DFT results

Compound; Space group; Functional; Result
RbLiTiF6; P21/c, No. 14; DFT (r2SCAN); "volume of the conventional unit cell 509.0 Å³; number of atoms in the cell 36"
In2ScPd3; P4/mmm, No. 123; DFT (r2SCAN); "volume of the conventional unit cell 106.0 Å³; number of atoms in the cell 6; volume per atom 17.67 Å³"